Simulation summary

NbInZn2O6 in R3
functional: r2SCAN+rVV10
cell volume (hexagonal axes, 30 atoms): 338.7 Å³
volume per atom: 11.29 Å³

Co4CsP3 in P4/mmm
functional: GGA-PBEsol
cell volume (Z = 3): 382.1 Å³